Calculated properties

## Sc2ZrGa (space group Pmmm)
LDA results
cell volume (Z = 1): 77.80 Å³

## BaSr2Ca3O6 (space group C2)
r2SCAN results
cell volume (Z = 2): 459.0 Å³

## AuPO4 (space group I-4, tetragonal)
vdW-DF3-opt2 results
cell volume: 150.3 Å³
number of formula units Z: 2

## TiSc2SrO6 (space group R32, rhombohedral)
PET-OMat-S (machine-learned potential) results
cell volume (hexagonal axes, 30 atoms): 390.8 Å³
volume per atom: 13.03 Å³

## Pd4ScCa3 (space group P4/mmm, tetragonal)
r2SCAN results
cell volume: 164.6 Å³
number of formula units Z: 1

## NbVB2 (space group Amm2)
r2SCAN results
cell volume: 82.08 Å³
number of atoms in the cell: 8
volume per atom: 10.26 Å³

## SnK2MgS4 (space group P-42m, tetragonal)
PBEsol results
cell volume: 235.8 Å³
number of formula units Z: 1
volume per atom: 29.48 Å³

## InAlYN3 (space group P3m1, trigonal)
PET-OMAD-S (machine-learned potential) results
cell volume: 70.16 Å³
number of formula units Z: 1
volume per atom: 11.69 Å³